Calculated properties

- Ga₃Al₂N₂P₃ in I4̄m2, tetragonal: r2SCAN unit cell volume 321.0 Å³, number of formula units Z 2, volume per atom 16.05 Å³
- ordered Hg₀.₂₅Zn₀.₇₅Se₀.₇₅Te₀.₂₅ in P3m1, trigonal: PBEsol unit cell volume 201.2 Å³, number of atoms in the cell 8
- Ag₂ZnSnTe₄ in Aem2, orthorhombic: PBEsol unit cell volume 1004 Å³, number of formula units Z 4, volume per atom 31.37 Å³
- V6CN2 in P312: BEEF-vdW unit cell volume (Z = 1) 95.94 Å³, volume per atom 10.66 Å³
- TaW in Pm-3m: rev-vdW-DF2 unit cell volume (2 atoms) 33.58 Å³
- Ag₅AuZn₄ in C2, monoclinic: HSE06 unit cell volume (Z = 2) 326.6 Å³
- IrAgCoCu in P3m1, trigonal: SevenNet-l3i5 (machine-learned potential) unit cell volume (4 atoms) 55.85 Å³
- stannite CZTSe: rVV10 unit cell volume (Z = 2) 390.4 Å³, volume per atom 24.40 Å³
- Ta₃Sb in Pm3̄m, cubic: LDA unit cell volume 71.36 Å³, number of atoms in the cell 4
- Cs2O in P-3m1: optB86b-vdW unit cell volume (Z = 1) 98.55 Å³
- Pd2MnSn in Fm-3m: AM05 unit cell volume (16 atoms) 251.7 Å³
- body-centered tetragonal tin in I4/mmm, tetragonal: PET-MAD-S 1.6 (machine-learned potential) unit cell volume 53.77 Å³, number of atoms in the cell 2